First-principles data

ordered HfSi$_{0.5}$Ge$_{0.5}$O$_4$ (space group I$\bar{4}$m2) by SevenNet-0 (machine-learned potential) => cell volume V 274.3 Å³, number of atoms in the cell 24
Li$_3$CaGa$_2$ (space group C2/m) by DFT (PBEsol) => conventional cell volume 452.4 Å³, number of atoms in the cell 24, volume per atom 18.85 Å³
cesium hexabromouranate(V) (CsUBr$_6$) (space group R$\bar{3}$) by r2SCAN+rVV10 => volume of the conventional unit cell (hexagonal axes) 852.2 Å³, number of formula units Z 3, volume per atom 35.51 Å³
Rb2CsNbO4 (space group Ama2) by MACE-MPA-0 (machine-learned potential) => cell volume (32 atoms) 831.7 Å³
calcium thioaluminate (CaAl$_2$S$_4$) (space group I422) by PBEsol+SOC => volume of the unit cell (14 atoms) 296.4 Å³
CaSiO3 (space group I4/mcm) by r2SCAN meta-GGA => volume of the conventional unit cell 182.2 Å³, number of atoms in the cell 20
Zr$_6$CuZn (space group Pm$\bar{3}$) by PET-OMat-S (machine-learned potential) => cell volume (Z = 1) 164.0 Å³, volume per atom 20.50 Å³
alpha-caesium chloride by DFT (PBEsol) => unit cell volume (2 atoms) 67.48 Å³
MgMo$_2$(OH)Te$_4$Cl (space group P3m1) by HSE06+D3 => cell volume (Z = 1) 192.0 Å³
Cu2InGaS4 (space group I-4) by DFT (PBEsol) => unit cell volume (16 atoms) 312.1 Å³
CsNaMgO$_2$ (space group C2/c) by r2SCAN meta-GGA => unit cell volume (Z = 4) 334.2 Å³, volume per atom 16.71 Å³
GaAlP$_2$ (space group P$\bar{4}$m2) by rVV10 => conventional cell volume 84.17 Å³, number of formula units Z 1, volume per atom 21.04 Å³